First-principles data

- Mn3Pd5 (Cmmm), Pd 3d core level, reference: palladium, in space group 225: r2SCAN binding energy E_B (E_F = 0) 335.80 eV, shift in binding energy 0.72 eV, core-level shift excluding final-state screening 0.12 eV, final-state screening contribution to the chemical shift 0.59 eV
- rock-salt AsSc (#225), As 3d core level, reference: arsenic, in space group 166: r2SCAN binding energy E_B (E_F = 0) 39.94 eV, shift in binding energy -1.76 eV, core-level shift excluding final-state screening -2.07 eV, final-state screening contribution to the chemical shift 0.31 eV
- tetragonal AlN2Ti (#123), Al 2p core level, reference: aluminium, in space group 225: r2SCAN binding energy E_B (E_F = 0) 75.56 eV, shift in binding energy 2.86 eV, core-level shift excluding final-state screening 1.86 eV, final-state screening contribution to the chemical shift 1.00 eV
- CaMnBi2 (P4/nmm), Bi 4f core level, reference: bismuth, in space group 166: r2SCAN binding energy E_B (E_F = 0) 156.56 eV, shift in binding energy -0.44 eV, core-level shift excluding final-state screening -0.40 eV, final-state screening contribution to the chemical shift -0.05 eV
- Sr5Si3 (I4/mcm), Sr 3d5/2 core level: HSE06 binding energy E_B (E_F = 0) 132.12 eV
- NbPt2 (Immm), Nb 3d core level, reference: niobium, in space group 229: r2SCAN binding energy E_B (E_F = 0) 203.55 eV, shift in binding energy 1.25 eV, core-level shift excluding final-state screening 1.28 eV, final-state screening contribution to the chemical shift -0.04 eV
- rhombohedral Co4Fe3 (#166), Fe 2p core level, reference: LaFePO, in space group 129: r2SCAN binding energy E_B (E_F = 0) 707.86 eV, shift in binding energy 1.06 eV, core-level shift excluding final-state screening 0.78 eV, final-state screening contribution to the chemical shift 0.28 eV
- HfTiN2 (P4/mmm), Ti 2p core level, reference: titanium, in space group 194: r2SCAN binding energy E_B (E_F = 0) 454.67 eV, shift in binding energy 0.87 eV, core-level shift excluding final-state screening 1.23 eV, final-state screening contribution to the chemical shift -0.35 eV